Zn4SSe2Te (Cm) by Stillinger-Weber (force field) → cell volume V 376.6 Å³, number of atoms in the cell 16, volume per atom 23.54 Å³